Calculated properties

| compound | symmetry | case | method | result |
|---|---|---|---|---|
| α-Fe6Ga5 | - | neutral point defect V_Fe, 4e site (0.25, 0.25, 0), under Fe-rich conditions | r2SCAN | defect formation energy 0.93 eV |
| LiSrPdP2 | I-4m2, #119 | - | r2SCAN | CIE 1976 lightness 64; a* -4; CIELAB b* 1; chroma in the CIE L*a*b* colour space 4 |
| CaMgAu2Ga | I-4m2 | - | r2SCAN | basal-plane resistivity due to electron-phonon scattering at 300 K 15.64 μΩ-cm; e-ph resistivity at 300 K (I ∥ c) 18.40 μΩ-cm; electron-phonon interaction constant lambda 0.483; electronic mean free path ℓ at 300 K 7.426 nm |
| YbThSi2O7 | C2, #5 | - | r2SCAN | per-atom electron population of the occupied Yb(5d) states 0.8; occupied Yb 5d band center relative to the valence band maximum -7.30 eV; per-atom electron population of the occupied Yb(4f) states 13.8; occupied Yb 4f band center relative to the valence band maximum -0.06 eV; per-atom electron population of the occupied Th(6d) states 1.3; occupied Th 6d band center relative to the valence band maximum -7.82 eV |